First-principles data

- Ga2PAs in #8: GFN1-xTB (tight binding) cell volume V 556.2 Å³, number of atoms in the cell 24
- Ca2NiGe2 (calcium nickel germanide) in #12: r2SCAN+rVV10 conventional cell volume 408.0 Å³, number of formula units Z 4
- La2MgTiO6 (lanthanum magnesium titanium oxide) in #14: r2SCAN+rVV10 cell volume V (Z = 2) 241.8 Å³
- Cu3SiTe3 in R-3: DFT-r2SCAN cell volume V (hexagonal axes, Z = 6) 1012 Å³